[r2SCAN] Ra3MgNb2O9 in P-3m1: ab-plane hole mass = 2.4 m0, hole effective mass along the c axis = 2.7 m0
[r²SCAN+rVV10] KNa2LiBr4 in Cmcm: hole effective mass along the c axis = 2.0 m0, hole eff. mass (a direction) = 4.8 m0, hole mass along the b-axis = 7.5 m0
[r2SCAN] Al4GeO8 in C2/m: hole effective mass at 9 degrees from the direction perpendicular to the ab plane = 3.4 m0, hole mass along the b-axis = 4.7 m0, hole effective mass m_h* at 9° from [100] = 16 m0
[r²SCAN+U] In3CrF6 in P4/mnc: ab-plane hole mass = 2.0 m0, hole effective mass along the c axis = 2.0 m0
[r2SCAN] cadmium phosphite in R-3: ab-plane hole mass = 3.2 m0, hole effective mass along the c axis = 3.5 m0
[r2SCAN] LiCuF6 in C2/c: hole effective mass at 5 degrees from the direction perpendicular to the ab plane = 10 m0, hole mass along the b-axis = 13 m0, hole effective mass m_h* at 5° from [100] = 32 m0
[r2SCAN] Bi2NpMoO8 in Cmmm: hole effective mass along the c axis = 2.0 m0, hole mass along the b-axis = 2.2 m0, hole eff. mass (a direction) = 3.6 m0
[r2SCAN] Sr2ZnMoO6 in P21/c: hole mass along the b-axis = 0.98 m0, hole effective mass m_h* at 2° from [100] = 1.1 m0, hole effective mass at 2 degrees from the direction perpendicular to the ab plane = 1.3 m0